DFT results

Mg2PdSi2 (P4/mbm) | PET-OMAD-S (machine-learned potential) | lowest optical phonon at the zone centre (negative if imaginary) 62.76 cm⁻¹
BaSrPtBr (P21/m) | DFT-HSE06 | lowest optical phonon at the zone centre (negative if imaginary) 43.56 cm⁻¹
Mg5Au3 (I4/mcm) | PET-OMat-S (machine-learned potential) | lowest optical phonon at the zone centre (negative if imaginary) 28.77 cm⁻¹
Na2Li2TiO4 (C2/m) | DFT-PBEsol | lowest optical phonon at the zone centre (negative if imaginary) -129.0 cm⁻¹ | mean electronic relative permittivity 3.732 | long-wavelength refractive index (mean over directions) 1.932